DFT results

## Cu4Dy4K2S9 (C2/m)
r2SCAN shifted to the HSE06 gap results
long-wavelength index of refraction: 2.47
ion-clamped dielectric constant: 6.11
n(589 nm): 2.68
long-wavelength Δn: 0.108
optical anisotropy Δn (589 nm): 0.173
direct absorption onset at α = 1 μm⁻¹: 2.89 eV

## AlPbNaF6 (P-31c)
r2SCAN shifted to the HSE06 gap + spin-orbit coupling results
long-wavelength index of refraction: 1.53
ion-clamped dielectric constant: 2.34
n(589 nm): 1.55
long-wavelength Δn: 0.000
optical anisotropy Δn (589 nm): 0.000
ν_d: 45

## C4SBr4 (Pc)
r2SCAN+rVV10 shifted to the HSE06 gap results
long-wavelength index of refraction: 1.94
ion-clamped dielectric constant: 3.75
n(589 nm): 1.99
long-wavelength Δn: 0.350
optical anisotropy Δn (589 nm): 0.389
ν_d: 24

## Sr6YRh(BO3)6 (R-3)
r2SCAN shifted to the HSE06 gap results
long-wavelength index of refraction: 1.77
ion-clamped dielectric constant: 3.13
n(589 nm): 1.79
long-wavelength Δn: 0.019
optical anisotropy Δn (589 nm): 0.021
ν_d: 46

## HfGd2O5 (Pnma)
r2SCAN shifted to the HSE06 gap results
long-wavelength index of refraction: 1.96
ion-clamped dielectric constant: 3.86
n(589 nm): 2.00
long-wavelength Δn: 0.001
optical anisotropy Δn (589 nm): 0.001
ν_d: 44

## Nd2PrRb3Te6 (C2/m)
r2SCAN+rVV10 shifted to the HSE06 gap results
long-wavelength index of refraction: 2.48
ion-clamped dielectric constant: 6.16
n(589 nm): 2.82
long-wavelength Δn: 0.169
optical anisotropy Δn (589 nm): 0.322
direct absorption onset at α = 1 μm⁻¹: 2.63 eV

## Ca3Cu2NiP4O16 (P21)
r2SCAN+U shifted to the HSE06 gap results
long-wavelength index of refraction: 1.68
ion-clamped dielectric constant: 2.81
n(589 nm): 1.70
long-wavelength Δn: 0.065
optical anisotropy Δn (589 nm): 0.075
ν_d: 40

## HgAg2SiTe4 (I-42m)
r2SCAN+rVV10 shifted to the HSE06 gap results
long-wavelength index of refraction: 3.29
ion-clamped dielectric constant: 10.8
n(589 nm): 3.49
long-wavelength Δn: 0.062
optical anisotropy Δn (589 nm): 0.544
direct absorption onset at α = 1 μm⁻¹: 0.72 eV

## AlCa2O3Cl (P4/nmm)
r2SCAN+rVV10 shifted to the HSE06 gap results
long-wavelength index of refraction: 1.79
ion-clamped dielectric constant: 3.20
n(589 nm): 1.81
long-wavelength Δn: 0.023
optical anisotropy Δn (589 nm): 0.025
ν_d: 56

## BaLi2GeSe3S (Cm)
r2SCAN+rVV10 shifted to the HSE06 gap results
long-wavelength index of refraction: 2.28
ion-clamped dielectric constant: 5.18
n(589 nm): 2.39
long-wavelength Δn: 0.046
optical anisotropy Δn (589 nm): 0.061
direct absorption onset at α = 1 μm⁻¹: 3.54 eV

## FeS2O6 (P-1)
r2SCAN+U shifted to the HSE06 gap results
long-wavelength index of refraction: 1.68
ion-clamped dielectric constant: 2.82
n(589 nm): 1.70
long-wavelength Δn: 0.123
optical anisotropy Δn (589 nm): 0.140
ν_d: 37

## Cs2PuO5 (P4/mmm)
r2SCAN shifted to the HSE06 gap + spin-orbit coupling results
long-wavelength index of refraction: 1.90
ion-clamped dielectric constant: 3.62
n(589 nm): 2.11
long-wavelength Δn: 0.056
optical anisotropy Δn (589 nm): 0.327
direct absorption onset at α = 1 μm⁻¹: 2.01 eV

## TiFe2O5 (Cmc21)
r2SCAN+U shifted to the HSE06 gap results
long-wavelength index of refraction: 2.21
ion-clamped dielectric constant: 4.89
n(589 nm): 2.31
long-wavelength Δn: 0.073
optical anisotropy Δn (589 nm): 0.085
ν_d: 16
expt.: TiFe2O5 (pseudobrookite, Cmcm): refractive index 2.39 (at 589 nm)

## C16H24CoN2O14S2 (P-1)
r2SCAN+rVV10 shifted to the HSE06 gap results
long-wavelength index of refraction: 1.80
ion-clamped dielectric constant: 3.24
n(589 nm): 1.90
long-wavelength Δn: 0.560
optical anisotropy Δn (589 nm): 0.762
direct absorption onset at α = 1 μm⁻¹: 3.02 eV

## Rb2NaAgBr4 (Imma)
r2SCAN+rVV10 shifted to the HSE06 gap results
long-wavelength index of refraction: 1.75
ion-clamped dielectric constant: 3.06
n(589 nm): 1.78
long-wavelength Δn: 0.016
optical anisotropy Δn (589 nm): 0.019
ν_d: 32

## TiLi2K4Ge4O13 (P4nc)
r2SCAN shifted to the HSE06 gap results
long-wavelength index of refraction: 1.68
ion-clamped dielectric constant: 2.82
n(589 nm): 1.70
long-wavelength Δn: 0.010
optical anisotropy Δn (589 nm): 0.010
ν_d: 44